intermetallic FeCoPt2 (I4/mmm)
functional: r²SCAN
average Bader volume per Fe atom: 9.7 Å3
average Bader volume per Co atom: 10.3 Å3
average Bader volume per Pt atom: 17.3 Å3

rubidium cyanamide (C2/m)
functional: GGA-PBEsol
lowest q = 0 optical phonon frequency ν_opt (minus sign if imaginary): 55.38 1/cm
ε∞ (isotropic average): 2.888
long-wavelength refractive index n∞ averaged over polarisation directions: 1.699

NbAsPCl13 (Cmc21)
functional: r2SCAN+rVV10
principal EFG component Vzz at the Nb site: -0.91 ×10²¹ V/m²
(Vxx − Vyy)/Vzz at the Nb site: 0.21
Nb quadrupolar coupling constant CQ (absolute value): 7.01 MHz
highest zero-field quadrupole resonance frequency of the Nb nuclei: 1.16 MHz
principal EFG component Vzz at the As site: -17.3 ×10²¹ V/m²
(Vxx − Vyy)/Vzz at the As site: 0.14

Ta4Pd (Fmmm)
functional: r²SCAN
a-axis lattice constant: 3.416 angstrom
unit-cell parameter b: 4.549 angstrom
c-axis lattice parameter: 22.37 angstrom
ρ_calc: 15.86 g/cm³
average nearest-neighbor distance ⟨dNN⟩: 2.783 angstrom

Mo5P3 (P63/m)
functional: r2SCAN+rVV10
ρ_calc: 8.25 g/cm³
energy above the lowest-energy combination of other phases: 111 meV atom⁻¹
cohesive energy: 5.52 eV atom⁻¹
density of states at the Fermi energy: 0.60 per eV per atom

SrAl2C2 (strontium aluminum carbide) (P-3m1)
functional: LDA
lowest q = 0 optical phonon frequency ν_opt (minus sign if imaginary): 146.1 1/cm

intermetallic Ti3Au (I4/mmm)
functional: optB88-vdW
D(E) averaged from about 0.2 eV below to about 0.2 eV above EF: 1.428 states/eV per atom

intermetallic Hf3IrGa3 (Cmcm)
functional: r²SCAN
400–700 nm absorption cross section per volume of a sphere in water in the small-particle limit: 18 μm²/μm³
700–1350 nm absorption cross section per volume of a sphere in water in the small-particle limit: 5.6 μm²/μm³

Ta4BSe5 (C2/m)
functional: r²SCAN
free-carrier plasma frequency: 2.30 eV
root-mean-square Fermi velocity: 4.29 ×10⁵ m/s
bulk resistivity × electron mean free path: 45.5 ×10⁻¹⁶ Ω m²
lowest free-carrier plasma energy: 0.80 eV
max. plasma freq.: 3.65 eV
electrical resistivity times electron mean free path (ρ·λ) for transport along the best axis: 20.3 ×10⁻¹⁶ Ω m²

RbCuGaF6 (P312)
functional: SevenNet-l3i5 (machine-learned potential)
lowest q = 0 optical phonon frequency ν_opt (minus sign if imaginary): -132.1 1/cm

intermetallic VCo2 (Fd-3m)
functional: MACE-MPA-0 (machine-learned potential)
Hill-averaged shear modulus GH: 86.42 GPa
Hill Young's modulus EH: 221.4 GPa
stiffness matrix element C11: 264.9 GPa
stiffness matrix element C12: 120.2 GPa
stiffness matrix element C44: 97.30 GPa
isotropic Poisson ratio (VRH): 0.281

zinc-blende gallium(III) phosphide (F-43m), complex of a Cd substitutional on Ga and an O substitutional on P
functional: HSE06
remark: shallow levels aren't counted
highest stable charge state: 0 e
most negative thermodynamically stable charge state: -2 e

intermetallic Ni2AuPb (P4/mmm)
functional: SevenNet-0 (machine-learned potential)
cell volume per atom: 15.9 Å3/atom

C8H8N2Br2 (C2/m)
functional: r2SCAN+rVV10
average Bader volume per C atom: 7.9 Å3
average Bader volume per H atom: 6.0 Å3
average Bader volume per N atom: 21.6 Å3
average Bader volume per Br atom: 33.1 Å3

NbIrSi (niobium iridium silicide) (F-43m), cell parameters taken from NbIrGe
functional: PBE0+SOC
theoretical Eg^dir: 2.331 eV

intermetallic MoRu5 (Cmmm), at 3 gigapascals
functional: revTPSS
D(E) averaged from about 0.2 eV below to about 0.2 eV above EF: 1.065 states/eV per atom